1. MgTi4N2S (space group P-6m2): r²SCAN E_above_hull 122 meV atom⁻¹, cohesive energy (E_coh) 5.51 eV/atom, total density of states (TDOS) at E_F 0.61 per eV per atom, unrenormalised electronic heat capacity coefficient 11.44 mJ/(mol K²), crystal density 4.27 g/cm³
2. orthorhombic MnAuGa (space group Immm): r²SCAN E_above_hull 40 meV atom⁻¹, cohesive energy (E_coh) 3.41 eV/atom, total density of states (TDOS) at E_F 0.25 per eV per atom, unrenormalised electronic heat capacity coefficient 1.74 mJ/(mol K²), crystal density 10.94 g/cm³, SOC-corrected formation energy -0.263 eV/atom
3. orthorhombic CuNiAsS2 (space group Cmc2_1): r²SCAN E_above_hull 7 meV atom⁻¹, cohesive energy (E_coh) 3.82 eV/atom, total density of states (TDOS) at E_F 0.40 per eV per atom, unrenormalised electronic heat capacity coefficient 4.70 mJ/(mol K²), crystal density 5.43 g/cm³
4. Ca2RhIrN2 (space group Pmmm): r²SCAN E_above_hull 0.0 meV atom⁻¹, cohesive energy (E_coh) 5.12 eV/atom, total density of states (TDOS) at E_F 0.39 per eV per atom, unrenormalised electronic heat capacity coefficient 5.52 mJ/(mol K²), crystal density 6.85 g/cm³, SOC-corrected formation energy -0.735 eV/atom